Computed values

With r2SCAN+U, we obtain for KGe2V3O9 (P63/mmc) a ΔG(*OH) of 0.28 eV, an overpotential for water oxidation to O₂ of 1.41 V, a ΔG(OH* → O*) of 0.08 eV and an absolute deviation of the OH* → O* reaction free energy from 1.6 eV of 1.52 eV. Calculations on ferberite (FeWO4) with r2SCAN meta-GGA yield a ΔG(*OH) of 0.28 eV, an overpotential for water oxidation to O₂ of 0.57 V, a ΔG(OH* → O*) of 1.80 eV and an absolute deviation of the OH* → O* reaction free energy from 1.6 eV of 0.20 eV.